First-principles data

* tetragonal PdTi (space group #123): r2SCAN+rVV10 unit cell volume (2 atoms) 30.28 Å³, volume per atom 15.14 Å³
* tetragonal SnZn8Sr4GeSi6 (space group #121): SevenNet-l3i5 (machine-learned potential) unit cell volume 809.2 Å³, number of formula units Z 2
* tetragonal Pb2SSe (space group #129): HSE06 hybrid DFT unit-cell volume (8 atoms) 224.2 Å³
* monoclinic NiTl2Na3O6 (space group #12): r2SCAN+U unit cell volume 294.5 Å³, number of formula units Z 2
* trigonal CuCd5 (space group #164): r2SCAN+SOC conventional cell volume (Z = 1) 118.4 Å³, volume per atom 19.74 Å³
* monoclinic CuSrBaAsO (space group #6): r2SCAN+rVV10 unit cell volume (10 atoms) 225.3 Å³
* MgHg3S2Te2 (space group R3m): HISS volume of the unit cell (hexagonal axes) 708.1 Å³, number of formula units Z 3
* LaMnSbO6 (space group P-31c): PBE+U unit cell volume (Z = 2) 244.6 Å³
* monoclinic MgBaTe2 (space group #8): PBEsol+D3(BJ) unit-cell volume 250.3 Å³, number of atoms in the cell 8
* monoclinic RuCoSb2 (space group #11): r2SCAN meta-GGA unit cell volume 140.0 Å³, number of formula units Z 2
* monoclinic Bi5SbO16P2 (space group #3): r2SCAN+rVV10 unit cell volume (Z = 1) 311.0 Å³
* tetragonal Ga5PSb4 (space group #123): DFT-LDA conventional cell volume (10 atoms) 204.5 Å³
* Be2CdZn2Te5 (space group R3m): SevenNet-l3i5 (machine-learned potential) unit cell volume (hexagonal axes) 847.0 Å³, number of formula units Z 3
* orthorhombic Rh2Mn (space group #62): r2SCAN meta-GGA volume of the unit cell 164.5 Å³, number of atoms in the cell 12
* B2 ScAl (space group Pm-3m): GGA-PBE unit cell volume (2 atoms) 38.60 Å³, volume per atom 19.30 Å³
* monoclinic PbI2 (plumbous iodide) (space group #14): r2SCAN+rVV10 conventional cell volume (Z = 4) 477.2 Å³
* rhombohedral W2S3Se (space group #160): r2SCAN+D3(BJ) conventional cell volume (hexagonal axes, 36 atoms) 668.8 Å³
* Lu2Ga (space group I4/mmm): SCAN cell volume (6 atoms) 138.8 Å³, volume per atom 23.13 Å³
* tetragonal Sn2Ru2LaY (space group #99): MACE-MPA-0 (machine-learned potential) conventional cell volume 147.1 Å³, number of formula units Z 1, volume per atom 24.52 Å³
* AuCd8Zn7Sn16Sb32 (space group P-4): r2SCAN+rVV10 unit-cell volume (64 atoms) 2095 Å³, volume per atom 32.74 Å³
* Zr3B4Se (space group P-6m2): GGA-PBEsol unit cell volume (8 atoms) 97.28 Å³
* monoclinic Ge2SnC2 (space group #12): GGA-PBEsol unit cell volume 292.6 Å³, number of formula units Z 4
* Pb5Mg2Se2Te5 (space group R3m): SevenNet-0 (machine-learned potential) cell volume V (hexagonal axes, 42 atoms) 1304 Å³
* tetragonal Pd5MnAs (space group #123): GGA-PBEsol (remark: not the ground state) unit cell volume (7 atoms) 106.2 Å³
* BaW2O6 (space group P-31m): r2SCAN meta-GGA volume of the unit cell (Z = 1) 139.7 Å³
* monoclinic WNb2SiGe5 (space group #5): r2SCAN meta-GGA unit cell volume (18 atoms) 279.0 Å³
* rhombohedral Pb2SnFeO6 (space group #146): rVV10 (remark: doubtful) volume of the unit cell (hexagonal axes) 462.0 Å³, number of atoms in the cell 30
* rhombohedral SnK3Cl6 (space group #148): r2SCAN+rVV10 volume of the conventional unit cell (hexagonal axes, 60 atoms) 1820 Å³
* monoclinic Ta7Hf9N24 (space group #5): r2SCAN meta-GGA unit cell volume (Z = 2) 977.6 Å³
* monoclinic Co2P2O7 (dicobalt diphosphate) (space group #14): r2SCAN+U+rVV10 volume of the conventional unit cell 234.1 Å³, number of formula units Z 2, volume per atom 10.64 Å³
* L12 Pd3Ti (space group #221): HISS volume of the unit cell 58.37 Å³, number of atoms in the cell 4, volume per atom 14.59 Å³
* tetragonal BiYTe (space group #129): GGA-PBEsol cell volume V 172.7 Å³, number of formula units Z 2, volume per atom 28.79 Å³